Task: estimate the r²SCAN result for a-SiMgOx (Si:Mg = 68:32) (remark: a learned potential made the glass).
Answer: εs 5.848

Task: estimate the r²SCAN+rVV10 result for A15 W(110) on an AlInAs2(100) [zincblende (110)] substrate (remark: this method failed a lab check: work of separation).
Answer: work of separation W_sep 3.20 J/m²

Task: estimate the r²SCAN result for CaRhAsF (space group P4/nmm).
Answer: optical dielectric constant (real part, 633 nm) 8.2 and imaginary dielectric function ε2(633 nm) 4.9

Task: estimate the r²SCAN result for V2IrGa (space group Immm).
Answer: plasma frequency 3.28 eV, Fermi velocity vF (rms) 3.59 ×10⁵ m/s, figure of merit ρ0λ 17.6 ×10⁻¹⁶ Ω m², minimum plasma frequency 2.15 eV, maximum plasma frequency 4.12 eV and ρλ product along the best axis 12.1 ×10⁻¹⁶ Ω m²

Task: estimate the r²SCAN result for TcRu2 (space group Cmcm).
Answer: V/N 13.7 Å³/atom

Q: What does r²SCAN give for orthorhombic Y2TiO5 (space group Pnma)?
A: The V/N is 13.4 Å³/atom.

Task: estimate the r²SCAN result for Sc5Ni9Si7 (space group P-6).
Answer: B0 154 GPa

Task: estimate the HSE06 result for interstitial Cd in MgCd3O4 (space group P-43m) (remark: further charges may be stable).
Answer: (2+/+) double donor level above the valence band 1.71 eV, (2+/+) double donor level below the conduction band 0.12 eV, (+/0) donor level above the valence band 1.80 eV and (+/0) donor level below the conduction band 0.03 eV

Q: What does r²SCAN give for a crystalline Zr3MoC4 gate on amorphous HfSiO4 (remark: a learned potential made the glass)?
A: The vacuum work function of the electrode cleaved from the insulator is 3.435 eV and the ideal work of separation with unrelaxed surfaces is 0.933 J/m².

Q: What does r²SCAN give for SrRhPF (space group P4/nmm)?
A: The strontium 4d density of states at the Fermi energy per eV per strontium atom is 0.15, the rhodium 4d density of states at the Fermi energy per eV per rhodium atom is 0.60, the phosphorus 3p density of states at the Fermi energy per eV per phosphorus atom is 0.38 and the fluorine 2p density of states at the Fermi energy per eV per fluorine atom is 0.009.

Q: What does HSE06 + spin-orbit coupling give for holes in Sr4HfTi3O12 (space group Cmmm)?
A: The 600 K Seebeck coefficient when doped to 1e+18 carriers per cubic centimeter is 799 uV/K, the 600 K Seebeck coefficient when doped to 1e+19 carriers per cubic centimeter is 601 uV/K, the 600 K Seebeck coefficient when doped to 1e+20 carriers per cubic centimeter is 403 uV/K and the 600 K Seebeck coefficient when doped to 1e+21 carriers per cubic centimeter is 210 uV/K.

Task: estimate the r²SCAN+rVV10 result for FrRbTl2Cl8 (space group I-4).
Answer: me* (DOS) 0.80 m0, CB effective density of states at 300 K 1.8e+19 per cm³, E_CB2 − E_CB1 0.54 eV, hole effective mass mh* 16 m0, hole DOS effective mass 22 m0 and hole effective density of states (Nv) at 300 K 2.5e+21 per cm³

Task: estimate the r²SCAN result for Mg2Rh5B2As (space group P4/mbm).
Answer: average interband ε₂ between 800 and 2500 nm 31

Q: What does r²SCAN give for NaBa3TaO6 (space group R-3c)?
A: The per-axis rms displacement of Na atoms from equilibrium at 298 K is 0.108 angstrom, the per-axis rms displacement of Ba atoms from equilibrium at 298 K is 0.085 angstrom, the per-axis rms displacement of Ta atoms from equilibrium at 298 K is 0.065 angstrom and the per-axis rms displacement of O atoms from equilibrium at 298 K is 0.095 angstrom.

Task: estimate the rVV10 result for a sheet of Hf3PtSe8 (space group C2/m) (1 layer).
Answer: cleavage energy Ecl 0.39 J/m²

Task: estimate the HSE06 result for abhurite (Sn21O6(OH)14Cl16).
Answer: calculated band gap 3.97 eV